Calculated properties

| Formula | Space group | Case | Theory | Result |
|---|---|---|---|---|
| MgCN2 | I-42d | - | r2SCAN meta-GGA | energy offset between the first and second valence bands 0.00 eV |
| BiMnO5V | P-1 | - | r2SCAN+U | absolute value of the spin moment μ_S at the Mn site (SOC included) 4.01 μB |
| Tb/GaN(0001) stack | - | - | r2SCAN meta-GGA | interface energy E_int -2.64 J/m^2 |
| double perovskite Ba2O6SbY | - | point defect La_Ba | HSE06 hybrid DFT | (+1/-1) CTL above the VBM 4.42 eV; (+1/-1) CTL below the CBM 1.30 eV |